Calculated properties

According to r2SCAN+U, the (100) surface of ZnMo2O4 (Fd-3m) (ending in Zn over Mo2O4, from the bulk band edges) has a surface ionization energy of 5.1 eV.
According to r²SCAN, Pd$_4$AgAu$_4$ (I4/mmm) has a Fermi-level density of states g(E$_F$) in the presence of SOC of 0.47 per eV per atom.
At the r2SCAN+D3(BJ) level, Lu$_2$ZrN$_2$ (R$\bar{3}$m) shows a DOS near E$_F$ (about ±0.2 eV) of 0.439 states/eV per atom.
At the r²SCAN level, BaHN (I4mm) shows an E$_f$ of -0.7 eV/atom. When BaHN (Fm-3m) is measured, the formation enthalpy is -225 kJ/mol (298 K).
At the r²SCAN level, CaAu$_3$In$_3$ (Pmmn) shows a DOS(E$_F$) of 0.32 per eV per atom.
At the r²SCAN level, the (1 0 3) surface of Li$_3$Sr$_3$Ni$_4$N$_4$ (Immm) (outermost layer a half-occupied layer of Li, subsurface LiSr) shows a surface energy σ of 0.8 J m-2.
At the r²SCAN level, MnFeAl$_2$ (Pmmm) shows a second-order elastic constant C$_{44}$ of 110 GPa, a second-order elastic constant C$_{55}$ of 96.7 GPa and a second-order elastic constant C$_{66}$ of 108 GPa.
At the DD-RSH-CAM level, Sb at the Te position (site 5 of 6) in Mg$_3$CdZn$_2$Te$_6$ (P1) (on 1 of 24 sublattice sites) shows a theoretical max. energy gap near E$_F$ of 1.290 eV, a theoretical ε(lowest unoccupied) − ε(highest occupied) of 0.997 eV, a total spin magnetic moment of the cell of 1 Bohr magnetons and a highest spin magnetic moment among all atomic sites of 0.386 Bohr magnetons.